Task: estimate the r2SCAN+rVV10 result for C2H10Li2N2O8S2 (#15).
Answer: bulk/shear modulus ratio 1.95, longitudinal sound velocity vL 5.47 km s⁻¹, S-wave velocity VS 3.02 km s⁻¹, Debye sound velocity vD 3.36 km s⁻¹, θD 492 K and minimum lattice thermal conductivity κ_min 1.5 W/(m·K)

Task: estimate the r2SCAN+rVV10 result for Hg3TeSe2 (#9) (remark: metallic, and in good metals electrons carry most of the heat).
Answer: bulk/shear modulus ratio 3.88, longitudinal sound velocity vL 2.88 km s⁻¹, S-wave velocity VS 1.26 km s⁻¹, Debye sound velocity vD 1.42 km s⁻¹, θD 135 K and minimum lattice thermal conductivity κ_min 0.31 W/(m·K)

Task: estimate the r2SCAN+rVV10 result for C4H4ILiO5 (P21/c).
Answer: bulk/shear modulus ratio 2.79, longitudinal sound velocity vL 3.34 km s⁻¹, S-wave velocity VS 1.65 km s⁻¹, Debye sound velocity vD 1.85 km s⁻¹, θD 240 K and minimum lattice thermal conductivity κ_min 0.70 W/(m·K)

Task: estimate the DFT (r2SCAN) result for Er2Pd2Pb (#127) (remark: metallic, and in good metals electrons carry most of the heat).
Answer: bulk/shear modulus ratio 2.90, longitudinal sound velocity vL 3.45 km s⁻¹, S-wave velocity VS 1.68 km s⁻¹, Debye sound velocity vD 1.89 km s⁻¹, θD 201 K and minimum lattice thermal conductivity κ_min 0.49 W/(m·K)

Task: estimate the DFT (r2SCAN) result for FePd5As (#123) (remark: metallic, and in good metals electrons carry most of the heat).
Answer: bulk/shear modulus ratio 2.57, longitudinal sound velocity vL 5.04 km s⁻¹, S-wave velocity VS 2.55 km s⁻¹, Debye sound velocity vD 2.86 km s⁻¹, θD 343 K and minimum lattice thermal conductivity κ_min 0.92 W/(m·K)

Q: What does DFT (r2SCAN) give for PdAg2Zn6 (#189) (remark: metallic, and in good metals electrons carry most of the heat)?
A: The bulk/shear modulus ratio is 7.30, the longitudinal sound velocity vL is 3.77 km s⁻¹, the S-wave velocity VS is 1.28 km s⁻¹, the Debye sound velocity vD is 1.46 km s⁻¹, the θD is 176 K and the minimum lattice thermal conductivity κ_min is 0.58 W/(m·K).

Q: What does r2SCAN+rVV10 give for SrAs (#189)?
A: The bulk/shear modulus ratio is 1.64, the longitudinal sound velocity vL is 4.28 km s⁻¹, the S-wave velocity VS is 2.48 km s⁻¹, the Debye sound velocity vD is 2.75 km s⁻¹, the θD is 262 K and the minimum lattice thermal conductivity κ_min is 0.53 W/(m·K).

Task: estimate the DFT (r2SCAN) result for Yb2Cu2In (#127) (remark: metallic, and in good metals electrons carry most of the heat).
Answer: bulk/shear modulus ratio 2.39, longitudinal sound velocity vL 3.19 km s⁻¹, S-wave velocity VS 1.66 km s⁻¹, Debye sound velocity vD 1.85 km s⁻¹, θD 200 K and minimum lattice thermal conductivity κ_min 0.48 W/(m·K)

Task: estimate the DFT (r2SCAN) result for Ni4InSe8 (#216) (remark: metallic, and in good metals electrons carry most of the heat).
Answer: bulk/shear modulus ratio 2.54, longitudinal sound velocity vL 3.96 km s⁻¹, S-wave velocity VS 2.01 km s⁻¹, Debye sound velocity vD 2.25 km s⁻¹, θD 242 K and minimum lattice thermal conductivity κ_min 0.58 W/(m·K)

Q: What does DFT (r2SCAN) give for CaMg2Ga6 (#71) (remark: metallic, and in good metals electrons carry most of the heat)?
A: The bulk/shear modulus ratio is 1.54, the longitudinal sound velocity vL is 4.80 km s⁻¹, the S-wave velocity VS is 2.83 km s⁻¹, the Debye sound velocity vD is 3.14 km s⁻¹, the θD is 344 K and the minimum lattice thermal conductivity κ_min is 0.79 W/(m·K).

Q: What does DFT (r2SCAN) give for BaSrZnWO6 (#216)?
A: The bulk/shear modulus ratio is 2.18, the longitudinal sound velocity vL is 5.71 km s⁻¹, the S-wave velocity VS is 3.04 km s⁻¹, the Debye sound velocity vD is 3.40 km s⁻¹, the θD is 431 K and the minimum lattice thermal conductivity κ_min is 1.2 W/(m·K).

Task: estimate the DFT (r2SCAN) result for Bi3O4Cl (C2/c).
Answer: bulk/shear modulus ratio 1.79, longitudinal sound velocity vL 2.97 km s⁻¹, S-wave velocity VS 1.68 km s⁻¹, Debye sound velocity vD 1.87 km s⁻¹, θD 208 K and minimum lattice thermal conductivity κ_min 0.49 W/(m·K)